{"compound": "Ta4Os4Rh", "space_group": "I4/mmm", "method": "PBE", "cell volume [Å³]": 287.8, "number of formula units Z": 2, "volume per atom [Å³]": 15.99}